Q: What does r2SCAN give for BaAu2O4 (space group No. 88)?
A: The wavenumber of the most intense Raman band is 482 cm^-1, the % of total integrated Raman intensity in the dominant peak is 57, the Raman efficiency dS/dΩ of the most intense line is 740 ×10⁻⁹ per cm per sr, the Raman scattering efficiency integrated over the whole spectrum is 1300 ×10⁻⁹ per cm per sr and the isotropic average of the electronic dielectric tensor is 5.84.

Task: estimate the r2SCAN result for BaGe2O5 (space group No. 64).
Answer: wavenumber of the most intense Raman band 537 cm^-1, % of total integrated Raman intensity in the dominant peak 19, Raman efficiency dS/dΩ of the most intense line 68 ×10⁻⁹ per cm per sr, Raman scattering efficiency integrated over the whole spectrum 350 ×10⁻⁹ per cm per sr and isotropic average of the electronic dielectric tensor 3.77

Task: estimate the r2SCAN+rVV10 and r2SCAN result for MgAl2Te3Se (space group P1).
Answer: wavenumber of the most intense Raman band 102 cm^-1, % of total integrated Raman intensity in the dominant peak 35, Raman efficiency dS/dΩ of the most intense line 1500 ×10⁻⁹ per cm per sr, Raman scattering efficiency integrated over the whole spectrum 4100 ×10⁻⁹ per cm per sr and isotropic average of the electronic dielectric tensor 6.04

Task: estimate the r2SCAN+rVV10 and r2SCAN result for YAlSe3 (space group No. 40).
Answer: wavenumber of the most intense Raman band 74 cm^-1, % of total integrated Raman intensity in the dominant peak 38, Raman efficiency dS/dΩ of the most intense line 980 ×10⁻⁹ per cm per sr, Raman scattering efficiency integrated over the whole spectrum 2600 ×10⁻⁹ per cm per sr and isotropic average of the electronic dielectric tensor 5.23

Q: What does r2SCAN give for scheelite LuNbO4 (space group No. 88)?
A: The wavenumber of the most intense Raman band is 799 cm^-1, the % of total integrated Raman intensity in the dominant peak is 35, the Raman efficiency dS/dΩ of the most intense line is 520 ×10⁻⁹ per cm per sr, the Raman scattering efficiency integrated over the whole spectrum is 1500 ×10⁻⁹ per cm per sr and the isotropic average of the electronic dielectric tensor is 4.59.

Q: What does r2SCAN give for sodalite-type Ca4Al6O12S (space group No. 217)?
A: The wavenumber of the most intense Raman band is 190 cm^-1, the % of total integrated Raman intensity in the dominant peak is 24, the Raman efficiency dS/dΩ of the most intense line is 13 ×10⁻⁹ per cm per sr, the Raman scattering efficiency integrated over the whole spectrum is 53 ×10⁻⁹ per cm per sr and the isotropic average of the electronic dielectric tensor is 2.67.

Task: estimate the r2SCAN result for α-NaFeO2-type SrHfN2 (space group No. 166).
Answer: wavenumber of the most intense Raman band 615 cm^-1, % of total integrated Raman intensity in the dominant peak 60, Raman efficiency dS/dΩ of the most intense line 610 ×10⁻⁹ per cm per sr, Raman scattering efficiency integrated over the whole spectrum 1000 ×10⁻⁹ per cm per sr and isotropic average of the electronic dielectric tensor 8.57

Task: estimate the r2SCAN result for La4O4Se2S (space group No. 38).
Answer: wavenumber of the most intense Raman band 212 cm^-1, % of total integrated Raman intensity in the dominant peak 69, Raman efficiency dS/dΩ of the most intense line 59000 ×10⁻⁹ per cm per sr, Raman scattering efficiency integrated over the whole spectrum 86000 ×10⁻⁹ per cm per sr and isotropic average of the electronic dielectric tensor 6.50

Task: estimate the r2SCAN result for Ti2Pt2AlSb (space group No. 122).
Answer: wavenumber of the most intense Raman band 253 cm^-1, % of total integrated Raman intensity in the dominant peak 33, Raman efficiency dS/dΩ of the most intense line 5700 ×10⁻⁹ per cm per sr, Raman scattering efficiency integrated over the whole spectrum 17000 ×10⁻⁹ per cm per sr and isotropic average of the electronic dielectric tensor 18.26

Q: What does r2SCAN give for Ca2CuZn2P3 (space group No. 194)?
A: The wavenumber of the most intense Raman band is 77 cm^-1, the % of total integrated Raman intensity in the dominant peak is 34, the Raman efficiency dS/dΩ of the most intense line is 1200 ×10⁻⁹ per cm per sr, the Raman scattering efficiency integrated over the whole spectrum is 3500 ×10⁻⁹ per cm per sr and the isotropic average of the electronic dielectric tensor is 10.30.

Task: estimate the r2SCAN+rVV10 and r2SCAN result for BaAg2SiSe2S2 (space group No. 5).
Answer: wavenumber of the most intense Raman band 308 cm^-1, % of total integrated Raman intensity in the dominant peak 33, Raman efficiency dS/dΩ of the most intense line 850 ×10⁻⁹ per cm per sr, Raman scattering efficiency integrated over the whole spectrum 2600 ×10⁻⁹ per cm per sr and isotropic average of the electronic dielectric tensor 6.17

Q: What does r2SCAN give for NaHg2O2I (space group No. 180)?
A: The wavenumber of the most intense Raman band is 438 cm^-1, the % of total integrated Raman intensity in the dominant peak is 88, the Raman efficiency dS/dΩ of the most intense line is 1400 ×10⁻⁹ per cm per sr, the Raman scattering efficiency integrated over the whole spectrum is 1500 ×10⁻⁹ per cm per sr and the isotropic average of the electronic dielectric tensor is 4.85.

Task: estimate the r2SCAN+rVV10 and r2SCAN result for Ba2YInTe5 (space group Cmc21).
Answer: wavenumber of the most intense Raman band 127 cm^-1, % of total integrated Raman intensity in the dominant peak 50, Raman efficiency dS/dΩ of the most intense line 8900 ×10⁻⁹ per cm per sr, Raman scattering efficiency integrated over the whole spectrum 18000 ×10⁻⁹ per cm per sr and isotropic average of the electronic dielectric tensor 7.56

Q: What does r2SCAN give for Na2SiO3 (space group Cmc21)?
A: The wavenumber of the most intense Raman band is 970 cm^-1, the % of total integrated Raman intensity in the dominant peak is 39, the Raman efficiency dS/dΩ of the most intense line is 19 ×10⁻⁹ per cm per sr, the Raman scattering efficiency integrated over the whole spectrum is 48 ×10⁻⁹ per cm per sr and the isotropic average of the electronic dielectric tensor is 2.33.

Task: estimate the r2SCAN+rVV10 and r2SCAN result for ZrSe2 (space group P63mc).
Answer: wavenumber of the most intense Raman band 195 cm^-1, % of total integrated Raman intensity in the dominant peak 80, Raman efficiency dS/dΩ of the most intense line 8100 ×10⁻⁹ per cm per sr, Raman scattering efficiency integrated over the whole spectrum 10000 ×10⁻⁹ per cm per sr and isotropic average of the electronic dielectric tensor 10.23